Computed values

Cu2Te2O5Cl2 (P-4), (001) surface plane, outermost layer Cu2O2, subsurface 2 Cl, from the bulk band edges
functional: hybrid DFT (HSE06)
surface ionization energy: 7.93 eV